According to DFT-r2SCAN, SrPb5Te6 [P-31m] has a cell volume V of 431.4 Å³, a number of atoms in the cell of 12 and a volume per atom of 35.95 Å³.